{"compound": "Ir3AcB2", "space_group": "#191", "method": "r²SCAN", "calculated density [g/cc]": 15.88, "cohesion energy [eV atom⁻¹]": 6.80, "electronic density of states at the Fermi level N(E_F) [per eV per atom]": 0.37}
{"compound": "CrTiF7", "space_group": "Imma", "method": "r²SCAN+U", "calculated density [g/cc]": 3.04}
{"compound": "Lu2Te3", "space_group": "#148", "lab value": "Lu2Te3 (orthorhombic, Fddd): density 7.8 g/cm³ (298 K)", "method": "r²SCAN", "calculated density [g/cc]": 7.17, "ΔE vs. competing phases [meV atom⁻¹]": 8, "cohesion energy [eV atom⁻¹]": 4.64}
{"compound": "Li3SCl", "space_group": "R3c", "method": "r²SCAN", "calculated density [g/cc]": 1.67, "ΔE vs. competing phases [meV atom⁻¹]": 82, "cohesion energy [eV atom⁻¹]": 3.45}
{"compound": "Y4Ni2ZnSn", "space_group": "I4/mcm", "method": "r²SCAN", "calculated density [g/cc]": 5.79, "ΔE vs. competing phases [meV atom⁻¹]": 43, "cohesion energy [eV atom⁻¹]": 4.33, "electronic density of states at the Fermi level N(E_F) [per eV per atom]": 0.79}
{"compound": "BiLaSb4", "space_group": "#11", "method": "r²SCAN", "calculated density [g/cc]": 7.10, "ΔE vs. competing phases [meV atom⁻¹]": 28, "cohesion energy [eV atom⁻¹]": 3.23, "electronic density of states at the Fermi level N(E_F) [per eV per atom]": 0.22}
{"compound": "Al3CuZr2", "space_group": "#194", "system": "spin-unpolarized", "method": "r²SCAN", "calculated density [g/cc]": 5.37, "cohesion energy [eV atom⁻¹]": 4.90, "electronic density of states at the Fermi level N(E_F) [per eV per atom]": 0.739}
{"compound": "ordered NbGe0.5Si0.5Sb", "space_group": "#115", "method": "r²SCAN+rVV10", "calculated density [g/cc]": 7.92, "cohesion energy [eV atom⁻¹]": 5.11, "electronic density of states at the Fermi level N(E_F) [per eV per atom]": 0.171}
{"compound": "half-Heusler LiMgP", "space_group": "F-43m", "method": "r²SCAN", "calculated density [g/cc]": 1.92}
{"compound": "Mg3Li4O", "space_group": "#164", "method": "r²SCAN", "calculated density [g/cc]": 1.51, "ΔE vs. competing phases [meV atom⁻¹]": 137, "cohesion energy [eV atom⁻¹]": 2.43, "electronic density of states at the Fermi level N(E_F) [per eV per atom]": 0.25}
{"compound": "SrScSbTe", "space_group": "P4/mmm", "method": "r²SCAN+rVV10", "calculated density [g/cc]": 5.15, "ΔE vs. competing phases [meV atom⁻¹]": 252, "cohesion energy [eV atom⁻¹]": 4.20, "electronic density of states at the Fermi level N(E_F) [per eV per atom]": 0.03}
{"compound": "OsRhAs2", "space_group": "Pmn21", "method": "PBEsol", "calculated density [g/cc]": 11.98, "electronic density of states at the Fermi level N(E_F) [per eV per atom]": 0.28}
{"compound": "CaFe4Al8", "space_group": "I4/mmm", "method": "r²SCAN", "calculated density [g/cc]": 4.13, "ΔE vs. competing phases [meV atom⁻¹]": -28, "cohesion energy [eV atom⁻¹]": 4.11, "electronic density of states at the Fermi level N(E_F) [per eV per atom]": 0.45}
{"compound": "RbBe2F5", "space_group": "P321", "method": "r²SCAN+rVV10", "calculated density [g/cc]": 2.99, "ΔE vs. competing phases [meV atom⁻¹]": 5, "cohesion energy [eV atom⁻¹]": 5.09}
{"compound": "AgRb2Br3", "space_group": "#62", "method": "r²SCAN+rVV10", "calculated density [g/cc]": 4.24, "ΔE vs. competing phases [meV atom⁻¹]": -11, "cohesion energy [eV atom⁻¹]": 3.03}
{"compound": "SrLiH2Cl", "space_group": "#99", "method": "r²SCAN", "calculated density [g/cc]": 2.49, "cohesion energy [eV atom⁻¹]": 3.07}
{"compound": "Sn3Pt2Te3", "space_group": "#148", "method": "r²SCAN", "calculated density [g/cc]": 8.52, "ΔE vs. competing phases [meV atom⁻¹]": 119, "cohesion energy [eV atom⁻¹]": 3.87, "electronic density of states at the Fermi level N(E_F) [per eV per atom]": 0.51}
{"compound": "Co3Mg4Ca4H19", "space_group": "#160", "method": "r²SCAN", "calculated density [g/cc]": 2.59, "cohesion energy [eV atom⁻¹]": 2.93}
{"compound": "RbK4IO6", "space_group": "Cm", "method": "r²SCAN", "calculated density [g/cc]": 3.62, "ΔE vs. competing phases [meV atom⁻¹]": 8, "cohesion energy [eV atom⁻¹]": 3.22}
{"compound": "HgAgSbSeS2", "space_group": "#36", "method": "r²SCAN+rVV10", "calculated density [g/cc]": 6.40, "cohesion energy [eV atom⁻¹]": 2.78}
{"compound": "KPF6", "space_group": "#148", "lab value": "KPF6 (α, cubic, Pa-3): density 2.591 g/cm³", "method": "r²SCAN+rVV10", "calculated density [g/cc]": 3.09, "cohesion energy [eV atom⁻¹]": 4.29}
{"compound": "AgTe3", "space_group": "#229", "method": "r²SCAN+rVV10", "calculated density [g/cc]": 7.27, "ΔE vs. competing phases [meV atom⁻¹]": 11, "cohesion energy [eV atom⁻¹]": 2.69, "electronic density of states at the Fermi level N(E_F) [per eV per atom]": 0.61}
{"compound": "Cd2HgPt", "space_group": "#123", "method": "r²SCAN", "calculated density [g/cc]": 13.14, "ΔE vs. competing phases [meV atom⁻¹]": 101, "cohesion energy [eV atom⁻¹]": 2.25, "electronic density of states at the Fermi level N(E_F) [per eV per atom]": 0.31}
{"compound": "NiTiB", "space_group": "#62", "method": "r²SCAN", "calculated density [g/cc]": 6.28, "ΔE vs. competing phases [meV atom⁻¹]": 109, "cohesion energy [eV atom⁻¹]": 5.85, "electronic density of states at the Fermi level N(E_F) [per eV per atom]": 0.78}
{"compound": "C3S2Cl4", "space_group": "#63", "method": "r²SCAN+D4", "calculated density [g/cc]": 1.98, "ΔE vs. competing phases [meV atom⁻¹]": 140}
{"compound": "HgCuCsTe2", "space_group": "#119", "method": "r²SCAN", "calculated density [g/cc]": 6.66, "ΔE vs. competing phases [meV atom⁻¹]": 81, "cohesion energy [eV atom⁻¹]": 2.39}
{"compound": "In3Pd5", "space_group": "#55", "method": "PBE", "calculated density [g/cc]": 10.55, "ΔE vs. competing phases [meV atom⁻¹]": 0, "cohesion energy [eV atom⁻¹]": 3.70, "electronic density of states at the Fermi level N(E_F) [per eV per atom]": 0.44}
{"compound": "Mn2KF6", "space_group": "#225", "method": "PBE", "calculated density [g/cc]": 3.27, "ΔE vs. competing phases [meV atom⁻¹]": -8, "cohesion energy [eV atom⁻¹]": 4.29, "electronic density of states at the Fermi level N(E_F) [per eV per atom]": 0.15}
{"compound": "Ba2InReO6", "space_group": "Fm-3m", "method": "r²SCAN", "calculated density [g/cc]": 7.96, "cohesion energy [eV atom⁻¹]": 5.49}
{"compound": "Fe2LiF7", "space_group": "#15", "method": "PBE+U", "calculated density [g/cc]": 2.94}
{"compound": "AlZn2SbSe2", "space_group": "#31", "method": "r²SCAN+rVV10", "calculated density [g/cc]": 4.93, "cohesion energy [eV atom⁻¹]": 3.16}
{"compound": "Tl2Ba", "space_group": "#194", "method": "r²SCAN", "calculated density [g/cc]": 8.73, "ΔE vs. competing phases [meV atom⁻¹]": -68, "cohesion energy [eV atom⁻¹]": 2.58, "electronic density of states at the Fermi level N(E_F) [per eV per atom]": 0.12}